Computed values

With HISS+SOC, we obtain for ZnGa2GeO6 [R3, #146] (remark: doubtful) a mh* (harmonic average over directions) of 2.388 m0. Calculations on C6H4Br2S [P21/c] with r2SCAN+rVV10 yield a C 2p orbital occupancy per atom of 3.1, a H 1s orbital occupancy per atom of 0.7, a normalized first moment of the occupied H 1s projected density of states about the VBM of -6.49 eV, a S 3p orbital occupancy per atom of 3.9, a normalized first moment of the occupied S 3p projected density of states about the VBM of -3.80 eV and a Br 4p orbital occupancy per atom of 5.0. Calculations on Mg2SBr2 [R-3m, #166] with r2SCAN+rVV10 shifted to the HSE06 gap yield a long-wavelength refractive index of 1.99, an electronic contribution to the dielectric constant of 3.96, a refractive index at a wavelength of 589 nm of 2.04, a birefringence in the long-wavelength limit of 0.023, a birefringence (λ = 589 nm) of 0.027 and an Abbe number Vd of 30. Calculations on CrAu3 [Pm-3m] (spins 120° spiral) with DFT-HSE06 yield a N(E) within ~0.4 eV of EF of 0.264 states/eV per atom, a highest spin moment of any atom of 3.999 μB and an energy relative to the ferromagnetically initialized state of 62.40 meV per Cr atom. With PET-OMat-S (machine-learned potential), we obtain for FeSn5 [I4/mcm] a C44 of 9.84 GPa, a Poisson's ratio from the Hill-averaged bulk and shear moduli of 0.363, a polycrystalline longitudinal elastic wave velocity vl of 3.137 km s⁻¹, a transverse elastic wave velocity in the polycrystal of 1.454 km s⁻¹ and a θD^el of 167.8 K. With DFT-HSE06, we obtain for NbV5P6O24 [P1, #1] a calculated smallest direct band-gap energy Eg,dir of 1.86 eV. Calculations on a GaCu2Ca2(101) slab [Immm, #71] (terminated by a half layer of Cu over Ca) with DFT-r2SCAN yield a surface energy per unit area of 0.98 J/m². Calculations on TaLaCa2N4 [Pmn21, #31] (temperature: 300 K) with DFT-r2SCAN yield a phonon frequency at which cumulative κ_lat reaches 50% of the total of 49 cm-1 and a phonon frequency at which cumulative κ_lat reaches 90% of the total of 145 cm-1.